Computed values

formula & symmetry & method & unit cell volume (hexagonal axes) [Å³] & number of formula units Z & volume per atom [Å³] \\
\hline
PdNi & R$\bar{3}$m, no. 166 & DFT (PBEsol) & 76.23 & 3 & 12.70 \\